{"compound": "TaMo4N3", "space_group": "P-6m2, no. 187", "method": "r2SCAN", "volume of the unit cell [Å³]": 93.76, "number of atoms in the cell": 8}
{"compound": "Ag2ZrF6", "space_group": "P-31m, no. 162", "method": "HSE06", "unit cell volume [Å³]": 147.7, "number of formula units Z": 1}
{"compound": "double perovskite Sr2CrMoO6", "space_group": "Fm-3m, no. 225", "method": "r2SCAN", "unit cell volume [Å³]": 477.6, "number of formula units Z": 4}
{"compound": "Mg3Zn3S2Se4", "space_group": "Cm, no. 8", "method": "MACE-MPA-0 (machine-learned potential)", "volume of the unit cell (24 atoms) [Å³]": 580.9}
{"compound": "CdGeSeTe", "space_group": "R3m, no. 160", "method": "PBE", "volume of the conventional unit cell (hexagonal axes, Z = 3) [Å³]": 310.4}
{"compound": "ZrSiGeO6", "space_group": "P2, no. 3", "method": "rigid-ion Morse (force field)", "cell volume V (Z = 1) [Å³]": 170.7, "volume per atom [Å³]": 18.96}
{"compound": "Cs3SO4Cl", "space_group": "P-43m, no. 215", "method": "PBEsol", "unit cell volume [Å³]": 246.5, "number of formula units Z": 1, "volume per atom [Å³]": 27.39}
{"compound": "SnGe3O8", "space_group": "C2/m, no. 12", "method": "PBEsol", "cell volume V [Å³]": 241.8, "number of formula units Z": 2}
{"compound": "double perovskite Cs2InBiCl6", "method": "SCAN+rVV10", "unit cell volume [Å³]": 1399, "number of formula units Z": 4}
{"compound": "CrAsCl", "space_group": "P3m1", "method": "LDA", "remark": "not the ground state", "volume of the conventional unit cell [Å³]": 54.71, "number of formula units Z": 1, "volume per atom [Å³]": 18.24}
{"compound": "Bi2FeAlO6", "space_group": "R-3, no. 148", "method": "PBE", "conventional cell volume (hexagonal axes) [Å³]": 358.9, "number of atoms in the cell": 30}
{"compound": "PbMgS2", "space_group": "I4/mcm, no. 140", "method": "PET-OMAD-S (machine-learned potential)", "cell volume V (Z = 4) [Å³]": 338.3}
{"compound": "Y2TeS", "space_group": "R3m, no. 160", "method": "r²SCAN+rVV10", "unit cell volume (hexagonal axes) [Å³]": 296.7, "number of formula units Z": 3}
{"compound": "rock-salt NaCl", "method": "r2SCAN", "unit-cell volume (Z = 4) [Å³]": 174.3}
{"compound": "EuNi2B6", "space_group": "Cmmm, no. 65", "method": "PBE", "volume of the unit cell (Z = 2) [Å³]": 167.8}
{"compound": "ZnCu", "space_group": "P-6m2, no. 187", "method": "PBEsol", "unit cell volume (2 atoms) [Å³]": 24.67}
{"compound": "Mg2Ge3O8", "space_group": "C2/m", "method": "r2SCAN", "unit-cell volume [Å³]": 268.8, "number of atoms in the cell": 26}
{"compound": "BiSbSeTe2", "space_group": "P2/m, no. 10", "method": "HSE06+D3(BJ)", "unit-cell volume (Z = 2) [Å³]": 296.3, "volume per atom [Å³]": 29.63}
{"compound": "RhOCl", "space_group": "Pmmn", "method": "r²SCAN+rVV10", "cell volume (6 atoms) [Å³]": 96.48}
{"compound": "Si4C3Sn", "space_group": "P3m1, no. 156", "method": "PBE", "unit-cell volume [Å³]": 108.1, "number of atoms in the cell": 8, "volume per atom [Å³]": 13.51}
{"compound": "InGaBi2", "space_group": "P3m1, no. 156", "method": "PBEsol", "cell volume V [Å³]": 139.0, "number of formula units Z": 1, "volume per atom [Å³]": 34.76}
{"compound": "LaScO3", "space_group": "P3m1, no. 156", "method": "WC", "cell volume V (Z = 1) [Å³]": 67.86}
{"compound": "BaGe7As10P2", "space_group": "P-1, no. 2", "method": "PBEsol", "volume of the unit cell [Å³]": 465.9, "number of atoms in the cell": 20, "volume per atom [Å³]": 23.30}
{"compound": "Sr2CuRuO6", "space_group": "P21/m", "method": "r2SCAN", "unit-cell volume (Z = 2) [Å³]": 237.2}